DFT results

formula & symmetry & case & theory & free-carrier plasma frequency ω$_p$ [eV] \\
\hline
KTa$_3$S$_6$ & R$\bar{3}$ & - & r2SCAN+rVV10, from the optical spectrum & 3.88 \\
PbZrCl2 & P-3m1 & - & r2SCAN+rVV10, from the optical spectrum & 4.93 \\
CaMgZn$_4$ & F$\bar{4}$3m & - & r2SCAN, from the optical spectrum & 6.23 \\
BaBiI & P4/nmm & - & r2SCAN, from the optical spectrum & 4.65 \\
V2Pd & Fmmm & - & r2SCAN, from the optical spectrum & 5.11 \\
ScVPt$_6$ & Fm$\bar{3}$m & - & r2SCAN, from the optical spectrum & 4.29 \\
Cs$_2$Hg$_3$PbBi$_4$ & P4mm & - & r2SCAN+rVV10, from the optical spectrum & 3.97 \\
CaGaGe & P6$_3$/mmc & - & r2SCAN, from the optical spectrum & 2.27 \\
Li3H2 & P-3m1 & - & r2SCAN+rVV10, from the optical spectrum & 3.68 \\
Hg$_5$H$_2$ClF$_2$ & C2/m & - & r2SCAN+rVV10, from the optical spectrum & 5.20 \\
Sn$_3$TaS$_2$ & R3m & wavelength: 633, thickness: 10 & r2SCAN, from the optical spectrum & 5.80 \\
Mg$_6$Ga$_2$Ge & P$\bar{6}$2m & - & r2SCAN, from the optical spectrum & 4.79 \\
Y$_4$CdTe$_3$ & Pm$\bar{3}$m & - & r2SCAN+rVV10, from the optical spectrum & 2.78 \\
NaMo6Se8 & R-3 & wavelength: 555, thickness: 200 & PBEsol, from the optical spectrum & 1.51 \\
VWP$_2$ & P6$_3$/mmc & wavelength: 633, thickness: 10 & PBEsol, from the optical spectrum & 4.09 \\
LuPt$_2$ & Fd$\bar{3}$m & - & r2SCAN, from the optical spectrum & 4.09 \\
Th$_2$NbN$_3$ & Immm & - & r2SCAN+rVV10, from the optical spectrum & 4.02 \\
Li2In3 & P4/mbm & - & r2SCAN, from the optical spectrum & 6.58 \\
Ta$_2$Se$_3$S$_3$ & Pm & - & r2SCAN, from the optical spectrum & 4.88 \\
PdGaAl & Pnma & wavelength: 633, thickness: 10 & PBEsol, from the optical spectrum & 8.05 \\
Ti$_3$Ta$_2$Mo$_2$Zn & P4/mmm & wavelength: 633, thickness: 10 & r2SCAN, from the optical spectrum & 4.62 \\
CaTl$_2$Pb & I4/mmm & wavelength: 532, thickness: 10 & PBEsol, from the optical spectrum & 5.87 \\
PbTaS$_2$ & P6$_3$/mmc & - & r2SCAN+rVV10, from the optical spectrum & 4.67 \\
CaPd$_3$P & P4/nmm & - & r2SCAN, from the optical spectrum & 3.43 \\